First-principles data

ordered Mg0.5Zn1.5Au in Immm, No. 71
functional: r²SCAN
interband imaginary permittivity ε″ at 0.5 eV: 107
interband imaginary permittivity ε″ at 0.75 eV: 57
interband imaginary permittivity ε″ at 1 eV: 40
interband imaginary permittivity ε″ at 1.25 eV: 27
interband imaginary permittivity ε″ at 1.5 eV: 20
interband imaginary permittivity ε″ at 2 eV: 21

bilayer CaB2Se6
functional: r2SCAN+rVV10
remark: this method failed a lab check: work of separation
ideal work of separation: 0.343 J/m²

chalcopyrite zinc silicon arsenide
functional: r²SCAN
modulus of rigidity (G): 49 GPa
E-modulus: 121 GPa

Mg3Gd5 in P4/mmm, No. 123
functional: r²SCAN
DOS(EF): 0.70 per eV per atom

Sr2Sc2(B2O5)(BO3)2 in P-1, Eu on Sr's site
functional: r2SCAN with HSE06 band edges
ZPL of the conduction-band-to-defect transition (initial charge state +1): 3.57 eV
Franck-Condon shift dFC for capture of an electron by a center of charge +1: 0.86 eV
average vibrational quantum for electron capture by a centre of charge +1: 67 meV
HR factor S, lower limit (e⁻ capture, charge state +1): 12.9
classical activation energy for non-radiative electron capture by a centre of charge +1: 2.14 eV
peak photon energy emitted if electron capture by the +1 charge state is radiative: 2.71 eV

KC3O4N3 in C2/m, No. 12
functional: r²SCAN
⟨V_Bader⟩(K): 20.9 Å3
⟨V_Bader⟩(C): 8.8 Å3
⟨V_Bader⟩(O): 15.6 Å3
⟨V_Bader⟩(N): 9.6 Å3

Mo3S4Te2 in P3m1, No. 156
functional: rev-vdW-DF2
computed Eg: 0.00 eV

Sc4CoNi2 in R-3m, double counting: fixed, kelvin: 600
functional: r2SCAN+DMFT at 600 K with a fixed double counting, paramagnetic
PM-state E_gap (DMFT): 0.0 eV
m*/m_DFT from DMFT: 1.08
linear specific-heat coefficient γ (DMFT, per f.u.): 8.1 mJ/(mol K²)
largest dynamically screened local magnetic moment along a single axis in the paramagnetic phase (DMFT): 0.05 μB
largest instantaneous local magnetic moment along one axis from DMFT: 1.37 μB

Ca2Ti2SnSiO10 in C2, +2.25% biaxial strain in the (010) plane
functional: r²SCAN
min. optical phonon freq. at Γ (imag. as negative): -197.7 1/cm

tetragonal CuInSe2(110) on an orthorhombic ScAlN2(110) [wurtzite (10-10)] substrate
functional: r2SCAN+rVV10
work of separation W_sep: 1.20 J/m²
shortest film–substrate distance: 1.86 angstrom
interface dipole: 1.36 eV

Cd4S2SeTe in Pmm2
functional: B3LYP
computed Eg: 1.60 eV

Mg2Co5AlB2 in P4/mbm
functional: r²SCAN
nearest-neighbour bond length d(Co–B): 2.00 angstrom
nearest-neighbour bond length d(Co–Al): 2.45 angstrom
nearest-neighbour bond length d(Mg–B): 2.48 angstrom

CaB4S7 in Pmn2_1, No. 31, Cl substitutional on S, site 4b at 0.12 0.33 0.47
functional: r2SCAN with HSE06 band edges
FWHM at 300 K of the luminescence from hole capture by a centre of charge 0: 0.62 eV

Fm-3m PbTe(110) on Pm-3m LaAlO3(110)
functional: r2SCAN+rVV10
work of separation W_sep: 0.61 J/m²
shortest film–substrate distance: 2.31 angstrom
interface dipole: 0.14 eV

PdSiSeS2 in C2/m, at 600 K
functional: r2SCAN+rVV10
median mean free path of heat carriers: 23 nm
median vg of heat-carrying phonons: 2.5 km/s
median phonon lifetime (heat-carrying modes): 8.3 ps

SnZnSbAs in R3m, No. 160
functional: HSE06 with spin–orbit coupling
undoped electrical conductivity over relaxation time at 300 K: 0.014 ×10¹⁸ per Ω m s
undoped electrical conductivity over relaxation time at 600 K: 0.38 ×10¹⁸ per Ω m s
undoped electrical conductivity over relaxation time at 900 K: 1.5 ×10¹⁸ per Ω m s